Simulation summary

crystal	symmetry	theory	remark	magnetic moment per formula unit [μB]
rock-salt nickel oxide	-	HSE06	-	0.00
VZrSbO$_{7}$	#62	r2SCAN+rVV10	-	0.00
ReSc$_{6}$O$_{12}$	#148	r2SCAN	other calculations of this phase find no net moment	1.00
Al$_{5}$Cu$_{5}$Y$_{2}$	#47	r2SCAN	-	0.00